Calculated properties

r2SCAN predicts that the Mössbauer signal from 121Sb nuclei in monoclinic MnNa3Sb2Se6 [C2/m] has an isomer shift against InSb (Sb) of -6.63 mm/s, a quadrupole coupling (Sb) of -0.28 mm/s, a field gradient Vzz (Sb) of 0.63 ×10²¹ V/m² and a field gradient's asymmetry (Sb) of 0.25.